Calculated properties

orthorhombic cadmium zirconate (Pnma, #62) was studied in GGA-PBEsol (remark: doubtful), where its m<sub>h</sub>* (harmonic average over directions) equals 4.284 m_0.

cubic Rb<sub>2</sub>AuRhF<sub>6</sub> (Fm-3m, #225) (on the lattice of Rb2AgRhF6) was studied in r2SCAN meta-GGA (remark: doubtful), where its m<sub>h</sub>* (harmonic average over directions) equals 0.841 m_0.

Within DFT-LDA, orthorhombic mercuric oxide (remark: doubtful: it relaxed to a cell whose proportions differ from the given one's by over 8%) is found to have a m<sub>h</sub>* (harmonic average over directions) of 0.653 m_0.

Within DFT-LDA, monoclinic Ca<sub>2</sub>S<sub>3</sub>O<sub>3</sub> (C2, #5) is found to have a m<sub>h</sub>* (harmonic average over directions) of 0.825 m_0.

Within revTPSS, cubic Mg<sub>4</sub>SiGeO<sub>8</sub> (F-43m, #216) is found to have a m<sub>h</sub>* (harmonic average over directions) of 2.088 m_0 and a mixing energy relative to Mg<sub>2</sub>SiO<sub>4</sub> and Mg<sub>2</sub>GeO<sub>4</sub> in the Fd-3m structure of 4.544 meV/atom.

rhombohedral NaLuAs<sub>2</sub>O<sub>6</sub> (R3, #146) was studied in r2SCAN meta-GGA, where its m<sub>h</sub>* (harmonic average over directions) equals 1.413 m_0.

FrMnBr3 (P63/mmc) was studied in r²SCAN+rVV10 (remark: not the ground state; doubtful), where its m<sub>h</sub>* (harmonic average over directions) equals 1.156 m_0.

C5H8O3 (C2/c) was studied in rVV10 (remark: doubtful), where its m<sub>h</sub>* (harmonic average over directions) equals 2.738 m_0.

Within r2SCAN meta-GGA, tetragonal Li<sub>2</sub>MgSiSe<sub>4</sub> (I-4, #82) (remark: doubtful) is found to have a m<sub>h</sub>* (harmonic average over directions) of 1.122 m_0.

Within SG4, MgZn4S2Se3 (R3m) is found to have a m<sub>h</sub>* (harmonic average over directions) of 0.326 m_0.

rhombohedral ordered Sc<sub>0.5</sub>In<sub>0.5</sub>N (R3m, #160) was studied in vdW-DF-cx, where its m<sub>h</sub>* (harmonic average over directions) equals 0.916 m_0, its G<sub>VRH</sub> equals 41.81 GPa, its isotropic Young's modulus in the Voigt–Reuss–Hill (VRH) scheme equals 113.6 GPa, its elastic stiffness constant C<sub>11</sub> equals 218.1 GPa and its elastic stiffness constant C<sub>12</sub> equals 110.1 GPa.

Within GGA-PBEsol, rhombohedral CaCd<sub>2</sub>ZnTe<sub>4</sub> (R3m, #160) is found to have a m<sub>h</sub>* (harmonic average over directions) of 0.370 m_0.